Formula & Symmetry & System & Theory & Result \\
\hline
KPbInCl6 & P-31c & - & r2SCAN+rVV10 & EFG Vzz (In) 0.119 ×10²¹ V/m²; EFG asymmetry parameter η at the In site 0.00; In quadrupolar coupling constant CQ (absolute value) 2.22 MHz; In NQR frequency ν_NQR (highest line) 0.370 MHz; EFG Vzz (Cl) 9.81 ×10²¹ V/m²; EFG asymmetry parameter η at the Cl site 0.79 \\
tetragonal Nb4NiSi & P4/mcc & (001) slab, half a plane of NiSi termination above 4 Nb & r2SCAN meta-GGA & work function Φ 4.36 eV \\